{"formula": "orthorhombic Mg2ZnAs2", "sg": "Ibam, No. 72", "xc": "r2SCAN shifted to the HSE06 gap", "zero-frequency electronic refractive index": 3.47, "optical dielectric constant": 12.0, "refractive index n (λ = 589 nm)": 4.08, "long-wavelength birefringence": 0.120, "optical anisotropy Δn (589 nm)": 0.196, "direct absorption onset at α = 1 μm⁻¹ [eV]": 0.76}
{"formula": "Bi3InTa4O16", "sg": "P1", "case": "holes", "xc": "r2SCAN with spin–orbit coupling", "thermopower S with 1e+18 carriers/cm³ at room temperature [μV K⁻¹]": 659, "thermopower S with 1e+19 carriers/cm³ at room temperature [μV K⁻¹]": 461, "thermopower S with 1e+20 carriers/cm³ at room temperature [μV K⁻¹]": 265, "thermopower S with 1e+21 carriers/cm³ at room temperature [μV K⁻¹]": 83}
{"formula": "tetragonal Cu2InGaS4", "sg": "I-4, No. 82", "case": "sulfur vacancy (V_S), Δμ at the growth limit of lowest defect ΔHf", "xc": "r2SCAN with HSE06 band edges", "formation energy with the Fermi level at midgap [eV]": 1.35}
{"formula": "orthorhombic ordered Hf0.5Zr0.375Ti0.125", "sg": "Pmn2_1, No. 31", "xc": "SevenNet-l3i5 (machine-learned potential)", "B0 [GPa]": 100}
{"formula": "Ca3GeO", "sg": "Pnma", "case": "at 600 K", "xc": "r²SCAN", "lattice thermal conductivity κL of an individual 100 nm crystallite along the a axis [W/m-K]": 1.5, "intragranular κ_lat along the b axis (grain size 100 nm) [W/m-K]": 1.4, "lattice thermal conductivity along the c axis within a single 100 nm grain [W/m-K]": 1.5}
{"formula": "triclinic MnAl30SiO48", "sg": "P1, No. 1", "xc": "r²SCAN", "E_form [eV atom⁻¹]": -3.14}
{"formula": "rhombohedral Ti2Au2C", "sg": "R-3m, No. 166", "xc": "r²SCAN", "remark": "metallic, and in good metals electrons carry most of the heat", "electronic contribution to the thermal conductivity at room temperature (Wiedemann–Franz law) [W/m-K]": 13, "K/μ": 2.42, "speed of sound (longitudinal) [km s⁻¹]": 4.62, "transverse elastic wave velocity vt [km s⁻¹]": 2.38, "average sound velocity [km s⁻¹]": 2.67, "Debye temperature (ΘD) [K]": 324, "amorphous limit of the lattice thermal conductivity [W/m-K]": 0.87}
{"formula": "tetragonal Rh3Cu", "sg": "I4/mmm, No. 139", "xc": "r2SCAN with the coupling to phonons", "electronic heat capacity coefficient calculated with r2SCAN, after any correction for spin-orbit interaction [mJ/(mol K²)]": 15.39}
{"formula": "KSmF4", "sg": "Pnma", "xc": "r²SCAN", "average Bader volume per K atom [Å^3]": 18.1, "average Bader volume per Sm atom [Å^3]": 14.2, "average Bader volume per F atom [Å^3]": 13.8}
{"formula": "hexagonal BaPdSc2O6", "sg": "P6_3/mcm, No. 193", "xc": "r²SCAN", "magnetic moment per atom [μB per atom]": 0.00}
{"formula": "orthorhombic ordered Hg0.5Cd0.5S", "sg": "Pmn2_1, No. 31", "case": "at T = 300 K", "xc": "r2SCAN+rVV10", "lattice heat conductivity [W/m-K]": 0.96, "lattice contribution to thermal conductivity in the isotopically pure limit [W/m-K]": 0.96, "lattice thermal conductivity at a grain size of 100 nm [W/m-K]": 0.83, "thermal diffusivity α (lattice only) [mm²/s]": 0.63, "constant-volume heat capacity [MJ/(m³ K)]": 1.53, "heat-capacity-weighted mean anharmonic linewidth relative to frequency (%)": 5.7}
{"formula": "monoclinic Sr2InTcO6", "sg": "P2_1/c, No. 14", "xc": "r²SCAN", "atomic volume [A^3/atom]": 13.1}
{"formula": "trigonal SrTaAsO6", "sg": "P312, No. 149", "xc": "r²SCAN", "E_form [eV atom⁻¹]": -2.54}
{"formula": "monoclinic Cd2RuF8", "sg": "C2/m, No. 12", "xc": "HSE06", "computed band-gap energy [eV]": 2.59}
{"formula": "Ca3Al2Si3O12 garnet", "case": "aluminum antisite on the silicon site (Al_Si), Δμ at the growth limit of lowest defect ΔHf", "xc": "r2SCAN with HSE06 band edges", "remark": "further charges may be stable", "formation energy at the VBM for charge state 0 [eV]": 1.18, "formation energy at the VBM for charge state -1 [eV]": 2.92}
{"formula": "CsCl-type ScIr", "case": "holes", "xc": "HSE06 with spin–orbit coupling", "thermopower S with 1e+18 carriers/cm³ at room temperature [μV K⁻¹]": 15, "thermopower S with 1e+19 carriers/cm³ at room temperature [μV K⁻¹]": 15, "thermopower S with 1e+20 carriers/cm³ at room temperature [μV K⁻¹]": 14, "thermopower S with 1e+21 carriers/cm³ at room temperature [μV K⁻¹]": 28}